Calculated properties

| crystal | space group | functional | result | expt. |
|---|---|---|---|---|
| Ca$_{3}$La$_{2}$N$_{6}$Ta$_{2}$ | I4/mmm | r2SCAN meta-GGA | volumetric mass density 5.63 g/cm^3; energy relative to competing phases 112 meV per atom; cohesive energy 5.80 eV per atom; density of states at the Fermi energy 0.28 per eV per atom | - |
| Cr$_{3}$O$_{8}$Re | Cmmm | r2SCAN meta-GGA | volumetric mass density 6.49 g/cm^3; energy relative to competing phases 11 meV per atom; cohesive energy 5.54 eV per atom; density of states at the Fermi energy 0.17 per eV per atom | - |
| Cs$_{2}$Cu$_{3}$F$_{12}$Li | R$\bar{3}$m | r2SCAN meta-GGA | volumetric mass density 4.43 g/cm^3; energy relative to competing phases -20 meV per atom; cohesive energy 3.62 eV per atom | - |
| Tm6InPb | Fm-3m | r2SCAN meta-GGA | volumetric mass density 10.16 g/cm^3; density of states at the Fermi energy 0.79 per eV per atom | - |
| Lu2Mo2Ni15 | R-3m | r2SCAN meta-GGA | volumetric mass density 9.96 g/cm^3; energy relative to competing phases 35 meV per atom; cohesive energy 4.90 eV per atom; density of states at the Fermi energy 0.91 per eV per atom | - |
| PtSe2 | P21/c | r2SCAN+D4 | volumetric mass density 8.60 g/cm^3; energy relative to competing phases 109 meV per atom | PtSe2 (P-3m1): density = 9.53 g/cm³ |
| BaUO4 | R-3m | r2SCAN meta-GGA | volumetric mass density 8.12 g/cm^3; energy relative to competing phases 79 meV per atom; cohesive energy 6.51 eV per atom | BaUO4 (orthorhombic, Pbcm): density = 7.56 g/cm³ (298 K) |
| diantimony trisulfide | Cm | r2SCAN meta-GGA | volumetric mass density 4.06 g/cm^3; energy relative to competing phases 24 meV per atom; cohesive energy 3.07 eV per atom | Sb2S3 (Pnma): cohesive energy = 3.12 eV per atom (heats of formation); Sb2S3 (stibnite, Pnma): density = 4.56 g/cm³ |
| AlGaH$_{8}$Mg | P2 | r2SCAN+rVV10 | volumetric mass density 1.97 g/cm^3; energy relative to competing phases 66 meV per atom; cohesive energy 2.52 eV per atom | - |
| Be$_{2}$Cr Laves phase | - | r2SCAN meta-GGA | volumetric mass density 4.09 g/cm^3; cohesive energy 3.96 eV per atom | density = 4.34 g/cm³ (X-ray density) |
| magnesium wolframate | C2/m | r2SCAN+rVV10 | volumetric mass density 6.89 g/cm^3; energy relative to competing phases 47 meV per atom; cohesive energy 6.25 eV per atom | MgWO4 (P2/c): density = 6.89 g/cm³ |
| Li3Sn | Fm-3m | r2SCAN meta-GGA | volumetric mass density 3.27 g/cm^3; energy relative to competing phases 11 meV per atom; cohesive energy 2.41 eV per atom; density of states at the Fermi energy 0.32 per eV per atom | - |
| V2SiO6 | Fdd2 | r2SCAN+U | volumetric mass density 3.86 g/cm^3; energy relative to competing phases 96 meV per atom | - |
| FKO$_{5}$Os$_{2}$ | I4$_{1}$md | r2SCAN+rVV10 | volumetric mass density 6.54 g/cm^3; energy relative to competing phases 59 meV per atom; cohesive energy 5.17 eV per atom | - |
| Sr3CdCl8 | R-3m | vdW-DF3-opt2 | volumetric mass density 3.43 g/cm^3; energy relative to competing phases 65 meV per atom | - |
| InSe$_{6}$Si$_{2}$Tl | I4/mcm | r2SCAN+rVV10 | volumetric mass density 4.79 g/cm^3; energy relative to competing phases 47 meV per atom; cohesive energy 3.62 eV per atom | - |
| Mg$_{2}$Rh$_{2}$Sr | I4/mmm | r2SCAN meta-GGA | volumetric mass density 5.41 g/cm^3; cohesive energy 3.53 eV per atom; density of states at the Fermi energy 0.36 per eV per atom | - |
| BaCsFe$_{4}$P$_{4}$ | P4/mmm | r2SCAN meta-GGA | volumetric mass density 4.96 g/cm^3; energy relative to competing phases 15 meV per atom; cohesive energy 4.13 eV per atom; density of states at the Fermi energy 0.62 per eV per atom | - |
| F$_{6}$Na$_{2}$Np | P321 | r2SCAN+rVV10 | volumetric mass density 5.99 g/cm^3; energy relative to competing phases -42 meV per atom; cohesive energy 5.01 eV per atom | - |
| AsNTh | P4/nmm | r2SCAN meta-GGA | volumetric mass density 8.39 g/cm^3; cohesive energy 6.04 eV per atom; density of states at the Fermi energy 0.227 per eV per atom | - |
| ZrZn3 | P63/mmc | r2SCAN meta-GGA | volumetric mass density 7.45 g/cm^3; energy relative to competing phases -16 meV per atom; cohesive energy 2.85 eV per atom; density of states at the Fermi energy 0.41 per eV per atom | - |
| FeNiB | Fmmm | r2SCAN meta-GGA | volumetric mass density 7.83 g/cm^3; energy relative to competing phases 55 meV per atom; cohesive energy 5.38 eV per atom; density of states at the Fermi energy 0.56 per eV per atom | - |
| Tl2SnSe5 | I4/mcm | r2SCAN meta-GGA | volumetric mass density 6.73 g/cm^3; energy relative to competing phases 33 meV per atom; cohesive energy 2.84 eV per atom | - |
| NaCl-type thallium monobromide | - | GGA-PBE | volumetric mass density 6.07 g/cm^3; cohesive energy 2.57 eV per atom | TlBr (CsCl type, Pm-3m): cohesive energy = 111.5 kcal/mol; TlBr (cubic, Pm-3m): density = 7.4529 g/cm³ (single crystal, 298 K) |
| half-Heusler NiSiTi | - | GGA-PBEsol | volumetric mass density 5.331 g/cm^3; mean nearest-neighbour (NN) spacing 2.388 Å; cell parameter a 5.515 Å; average Ti-site bond length (4 nearest neighbors) 2.388 Å | - |
| CaNi$_{4}$O$_{8}$ | R$\bar{3}$m | GGA-PBEsol | volumetric mass density 4.393 g/cm^3; mean nearest-neighbour (NN) spacing 1.922 Å; cell parameter a 5.655 Å; c lattice constant 16.50 Å; average Ni-site bond length (6 nearest neighbors) 1.900 Å | - |
| BK$_{3}$N$_{2}$ | R$\bar{3}$m | r2SCAN+rVV10 | volumetric mass density 2.37 g/cm^3; cohesive energy 3.70 eV per atom | - |
| K$_{2}$PbPt$_{3}$ | P6$_{3}$/mmc | r2SCAN meta-GGA | volumetric mass density 11.06 g/cm^3; cohesive energy 3.82 eV per atom; density of states at the Fermi energy 0.38 per eV per atom | - |
| Ni4MnO5 | I4/mmm | r2SCAN+U | volumetric mass density 6.45 g/cm^3; energy relative to competing phases 20 meV per atom | - |
| H$_{5}$NSi | Cmc2$_{1}$ | r2SCAN+D4 | volumetric mass density 1.06 g/cm^3 | - |
| MoN$_{3}$Tc$_{4}$ | P$\bar{6}$m2 | r2SCAN meta-GGA | volumetric mass density 10.10 g/cm^3; cohesive energy 5.90 eV per atom; density of states at the Fermi energy 0.529 per eV per atom | - |
| CrTaV2O6 | R3 | r2SCAN+U | volumetric mass density 6.69 g/cm^3; energy relative to competing phases 14 meV per atom | - |